DFT results

TaWNb2C4 [Pmm2] by LAK -> cell volume 92.83 Å³, number of formula units Z 1, volume per atom 11.60 Å³
carbon dioxide [P42/mnm] by DFT (PBE) -> conventional cell volume (Z = 2) 62.63 Å³
ScNbN2 [P63/mmc] by DFT (PBEsol) -> volume of the conventional unit cell (8 atoms) 84.54 Å³
SiGe [P3m1] by GFN1-xTB (tight binding) -> unit-cell volume 277.6 Å³, number of formula units Z 6
NaMnGe2Cl8 [P-1] by r²SCAN+U+rVV10 -> cell volume 301.8 Å³, number of formula units Z 1
rutile iron(II) fluoride by r²SCAN+U -> volume of the unit cell 73.50 Å³, number of formula units Z 2, volume per atom 12.25 Å³
MnFe3B4 [Pmm2] by DFT (r2SCAN) (remark: doubtful) -> cell volume V 65.48 Å³, number of atoms in the cell 8, volume per atom 8.185 Å³
In2HfF6 [C2/m] by r²SCAN+rVV10 -> volume of the unit cell 325.4 Å³, number of atoms in the cell 18, volume per atom 18.08 Å³
PtCu2Al2 [R3m] by DFT (PBEsol) -> unit cell volume (hexagonal axes, Z = 3) 204.9 Å³, volume per atom 13.66 Å³
VPtGe [P21/m] by MS-PBEl -> unit cell volume 86.23 Å³, number of formula units Z 2
Zr2NiSiP [P63/mmc] by DFT (r2SCAN) -> volume of the conventional unit cell 166.1 Å³, number of atoms in the cell 10
WPtSi [Pnma] by PET-OMat-S (machine-learned potential) -> volume of the conventional unit cell 177.0 Å³, number of formula units Z 4, volume per atom 14.75 Å³
Sr4Ti2NbSnO12 [I4/mmm] by MACE-MPA-0 (machine-learned potential) -> cell volume 520.1 Å³, number of atoms in the cell 40
C40 TiSi2 [P6222] by DFT (r2SCAN) -> volume of the unit cell 125.8 Å³, number of formula units Z 3, volume per atom 13.98 Å³
Ag2MnCr3O8 [R3m] by PBE+U -> unit-cell volume (hexagonal axes) 506.1 Å³, number of atoms in the cell 42, volume per atom 12.05 Å³
CuMnS2 [Cm] by DFT (r2SCAN) -> unit cell volume (Z = 2) 138.9 Å³
Ba2CuAsO [P21/m] by SOGGA11 -> unit cell volume (10 atoms) 258.4 Å³, volume per atom 25.84 Å³
CdSnS2 [P63mc] by hybrid DFT (HSE06) -> unit cell volume (8 atoms) 213.7 Å³, volume per atom 26.71 Å³
SnSiO4 [F-43m] by rigid-ion Morse (force field) -> unit cell volume 540.8 Å³, number of formula units Z 4
Sr2CoBiO6 [I4/m] by r²SCAN-L (remark: doubtful) -> unit cell volume 255.9 Å³, number of formula units Z 2
Ba2Zn [I4/mmm] by DFT (r2SCAN) -> volume of the unit cell (6 atoms) 262.7 Å³
SrB4O7 [Pmn21] by DFT (LDA) -> unit cell volume (Z = 2) 194.2 Å³
ordered In0.375Al0.625Sb [Cm] by DFT (PBEsol) -> conventional cell volume (32 atoms) 993.7 Å³
MgHg2Te3 [Imm2] by OFR2 -> conventional cell volume 408.7 Å³, number of atoms in the cell 12
sodium hydrogen cyanamide [Pbcm] by r²SCAN+rVV10 -> volume of the unit cell (Z = 4) 225.0 Å³
SrLuPt2Ga2 [P-3m1] by AM05 -> unit cell volume (Z = 1) 125.7 Å³
hcp technetium [P63/mmc] by revPBE -> cell volume (2 atoms) 29.14 Å³
MoFeCoPb [F-43m] by hybrid DFT (HSE06) (remark: doubtful) -> unit cell volume (Z = 4) 249.6 Å³
Ga2AlN3 [P3m1] by rVV10 -> cell volume V (Z = 1) 69.42 Å³
Cs2PbPuSe4 [P2/m] by r²SCAN+rVV10 -> cell volume 271.8 Å³, number of atoms in the cell 8, volume per atom 33.97 Å³
AgCuCdSnSe2S2 [P1] by hybrid DFT (HSE06) -> conventional cell volume (8 atoms) 198.0 Å³
PtLi3 [Pmmm] by DFT (PBEsol) -> volume of the conventional unit cell (Z = 1) 57.11 Å³